First-principles data

* Al$_2$Ga$_2$P$_3$As (space group Cm): GGA-PBEsol unit cell volume 333.9 Å³, number of formula units Z 2
* Pd2Si (space group Fm-3m): GGA-PBEsol volume of the conventional unit cell (12 atoms) 180.9 Å³
* TlInCuCl$_2$Br$_2$ (space group Cmcm): PET-OMAD-S (machine-learned potential) cell volume V 709.1 Å³, number of formula units Z 4
* CaBeSbH (space group P3m1): GGA-PBE unit cell volume 69.56 Å³, number of atoms in the cell 4
* Ta5NiGa2 (space group I4/mcm): r2SCAN meta-GGA cell volume (Z = 4) 515.5 Å³
* TaGa$_3$ (space group I4/mmm): r2SCAN meta-GGA unit cell volume 124.4 Å³, number of atoms in the cell 8
* coloradoite (HgTe): DFT-LDA volume of the conventional unit cell (8 atoms) 265.6 Å³, volume per atom 33.20 Å³
* Tl$_4$H$_4$Te$_3$Se (space group P1): rVV10 (remark: doubtful: it relaxed to a cell whose proportions differ from the given one's by over 8%) volume of the unit cell 348.2 Å³, number of formula units Z 1
* ZrTaC$_2$ (space group P4/mmm): DFT-LDA volume of the unit cell (Z = 1) 46.10 Å³, volume per atom 11.53 Å³
* AlGeTe (space group R$\bar{3}$m): r2SCAN+rVV10 unit cell volume (hexagonal axes, Z = 6) 506.0 Å³, volume per atom 28.11 Å³
* Cd3STe2 (space group I-4m2): Stillinger-Weber (force field) conventional cell volume 368.7 Å³, number of formula units Z 2, volume per atom 30.73 Å³
* B$_2$PAs (space group I$\bar{4}$2d): PET-OMAD-S (machine-learned potential) unit cell volume 200.7 Å³, number of atoms in the cell 16
* AgTe$_5$ (space group P$\bar{1}$): r2SCAN+D4 cell volume V (Z = 2) 362.0 Å³
* In$_2$Ge$_2$O$_7$ (space group P4$_3$2$_1$2): r2SCAN meta-GGA volume of the conventional unit cell (Z = 4) 532.1 Å³, volume per atom 12.09 Å³
* Pb2Sn3O8 (space group C2/m): revTPSS cell volume V (26 atoms) 403.1 Å³
* LaC$_8$ (space group P6/mmm): r2SCAN+D3(BJ) unit cell volume 101.1 Å³, number of formula units Z 1
* Sc4Ta2BC3 (space group P1): PET-OMat-S (machine-learned potential) unit-cell volume 151.1 Å³, number of atoms in the cell 10
* NaSrHg (space group I4/mmm): r2SCAN+rVV10 conventional cell volume 387.6 Å³, number of atoms in the cell 12
* C16H8I2N2O2 (space group P21/c): r2SCAN+rVV10 volume of the unit cell 703.2 Å³, number of formula units Z 2
* Cu$_4$HgSn (space group C2/m): PET-MAD-S 1.6 (machine-learned potential) volume of the conventional unit cell (Z = 2) 178.3 Å³
* ordered Hf$_{0.75}$Zr$_{0.25}$Ta$_{0.5}$Nb$_{0.5}$Ge (space group C2): HSE06 hybrid DFT unit cell volume (24 atoms) 439.4 Å³
* ZrTi$_2$O$_5$ (space group P2$_1$/c): r2SCAN+U volume of the conventional unit cell 714.9 Å³, number of atoms in the cell 64, volume per atom 11.17 Å³
* RuPdSb (space group F$\bar{4}$3m): GGA-PBEsol unit cell volume 218.1 Å³, number of formula units Z 4, volume per atom 18.17 Å³
* K$_2$Co(SeO$_3$)$_2$ (space group C2/m): r2SCAN+U unit cell volume 374.2 Å³, number of formula units Z 2